Computed values

BiAuSeS (R3m, No. 160), electrons in the conduction band
functional: r2SCAN+SOC
remark: The undoped crystal's own electrons and holes change the coefficient by 10 μV/K or more up to 10¹⁹ per cm³ at 600 K and up to 10¹⁹ at 900 K, and the second set's often at heavier doping and lower temperature too. Those values hang on the gap, and on giving electrons and holes the same relaxation time. r2SCAN usually makes a gap too narrow. HSE06 gives these bands a gap of 0.71 eV
maximum power factor divided by relaxation time at room temperature: 2.7 ×10¹⁰ W/(m K² s)
maximum power factor divided by relaxation time at 600 K: 7.5 ×10¹⁰ W/(m K² s)
maximum power factor divided by relaxation time at 900 K: 13 ×10¹⁰ W/(m K² s)

BaCaMgAsP (Cmc21), electrons
functional: r2SCAN+SOC
maximum power factor divided by relaxation time at room temperature: 4.2 ×10¹⁰ W/(m K² s)
maximum power factor divided by relaxation time at 600 K: 14 ×10¹⁰ W/(m K² s)
maximum power factor divided by relaxation time at 900 K: 27 ×10¹⁰ W/(m K² s)

V$_2$O$_5$ (P2$_1$/c, No. 14), electrons in the conduction band
functional: r2SCAN+SOC
maximum S²σ/τ at room temperature for abs(S) ≥ 100 μV/K: 11 ×10¹⁰ W/(m K² s)

AlVMoO$_7$ (Pnma, No. 62), hole transport
functional: HSE06+SOC
maximum power factor divided by relaxation time at room temperature: 7.5 ×10¹⁰ W/(m K² s)

C$_6$H$_{15}$NO$_8$ (P2$_1$, No. 4), electrons in the conduction band
functional: HSE06+SOC
remark: The electrons are so heavy that they may hop rather than move in bands, which the calculation assumes
maximum power factor divided by relaxation time at room temperature: 5.8 ×10¹⁰ W/(m K² s)
maximum power factor divided by relaxation time at 600 K: 5.7 ×10¹⁰ W/(m K² s)
maximum power factor divided by relaxation time at 900 K: 4.6 ×10¹⁰ W/(m K² s)

SrS$_2$O$_7$ (P$\bar{1}$, No. 2), hole transport
functional: HSE06+SOC
remark: The holes are so heavy that they may hop rather than move in bands, which the calculation assumes
maximum power factor divided by relaxation time at room temperature: 3.5 ×10¹⁰ W/(m K² s)

RbAlF$_4$ (P4/mmm, No. 123), hole transport
functional: r2SCAN+SOC
remark: The holes are so heavy that they may hop rather than move in bands, which the calculation assumes
maximum power factor divided by relaxation time at room temperature: 23 ×10¹⁰ W/(m K² s)
maximum power factor divided by relaxation time at 600 K: 31 ×10¹⁰ W/(m K² s)
maximum power factor divided by relaxation time at 900 K: 34 ×10¹⁰ W/(m K² s)

AgAlGeTe$_4$ (I$\bar{4}$, No. 82), hole transport
functional: HSE06+SOC
maximum S²σ/τ at room temperature for abs(S) ≥ 100 μV/K: 3.0 ×10¹⁰ W/(m K² s)
maximum S²σ/τ at 600 K for abs(S) ≥ 100 μV/K: 22 ×10¹⁰ W/(m K² s)

Ba$_3$MgGe$_2$ (Ibam, No. 72), hole transport
functional: HSE06+SOC
maximum power factor divided by relaxation time at room temperature: 18 ×10¹⁰ W/(m K² s)
maximum power factor divided by relaxation time at 600 K: 30 ×10¹⁰ W/(m K² s)
maximum power factor divided by relaxation time at 900 K: 35 ×10¹⁰ W/(m K² s)

NaCuSe (P4/nmm, No. 129), electrons in the conduction band
functional: r2SCAN+SOC
remark: The undoped crystal's own electrons and holes change the coefficient by 10 μV/K or more up to 10¹⁸ per cm³ at 900 K, and the second set's often at heavier doping and lower temperature too. Those values hang on the gap, and on giving electrons and holes the same relaxation time. r2SCAN usually makes a gap too narrow. HSE06 gives these bands a gap of 1.16 eV
maximum power factor divided by relaxation time at room temperature: 1.4 ×10¹⁰ W/(m K² s)
maximum power factor divided by relaxation time at 600 K: 3.8 ×10¹⁰ W/(m K² s)
maximum power factor divided by relaxation time at 900 K: 6.9 ×10¹⁰ W/(m K² s)

SrCaSn$_2$O$_6$ (Pmn2$_1$, No. 31), electrons in the conduction band
functional: HSE06+SOC
maximum power factor divided by relaxation time at room temperature: 2.5 ×10¹⁰ W/(m K² s)
maximum power factor divided by relaxation time at 600 K: 7.1 ×10¹⁰ W/(m K² s)
maximum power factor divided by relaxation time at 900 K: 13 ×10¹⁰ W/(m K² s)

YSiTe3 (P-31m), electrons
functional: HSE06+SOC
maximum power factor divided by relaxation time at room temperature: 9.5 ×10¹⁰ W/(m K² s)
maximum power factor divided by relaxation time at 600 K: 24 ×10¹⁰ W/(m K² s)
maximum power factor divided by relaxation time at 900 K: 36 ×10¹⁰ W/(m K² s)

NbPtGa (F$\bar{4}$3m, No. 216), hole transport
functional: r2SCAN+SOC
remark: The undoped crystal's own electrons and holes change the coefficient by 10 μV/K or more up to 10¹⁸ per cm³ at 600 K and up to 10¹⁹ at 900 K, and the second set's often at heavier doping and lower temperature too. Those values hang on the gap, and on giving electrons and holes the same relaxation time. HSE06 gives these bands a gap of 0.92 eV
maximum power factor divided by relaxation time at room temperature: 27 ×10¹⁰ W/(m K² s)
maximum power factor divided by relaxation time at 600 K: 70 ×10¹⁰ W/(m K² s)
maximum power factor divided by relaxation time at 900 K: 110 ×10¹⁰ W/(m K² s)

Ba2BiSbO6 (Fm-3m), holes
functional: r2SCAN+SOC
maximum power factor divided by relaxation time at room temperature: 27 ×10¹⁰ W/(m K² s)
maximum power factor divided by relaxation time at 600 K: 54 ×10¹⁰ W/(m K² s)
maximum power factor divided by relaxation time at 900 K: 74 ×10¹⁰ W/(m K² s)

ordered Cd$_{0.875}$Zn$_{0.125}$Te (F$\bar{4}$3m, No. 216), hole transport
functional: HSE06+SOC
maximum power factor divided by relaxation time at room temperature: 5.9 ×10¹⁰ W/(m K² s)
maximum power factor divided by relaxation time at 600 K: 16 ×10¹⁰ W/(m K² s)
maximum power factor divided by relaxation time at 900 K: 29 ×10¹⁰ W/(m K² s)

Zn$_3$In$_2$F$_8$ (C2/m, No. 12), electrons in the conduction band
functional: r2SCAN+SOC
maximum power factor divided by relaxation time at room temperature: 15 ×10¹⁰ W/(m K² s)
maximum power factor divided by relaxation time at 600 K: 39 ×10¹⁰ W/(m K² s)
maximum power factor divided by relaxation time at 900 K: 63 ×10¹⁰ W/(m K² s)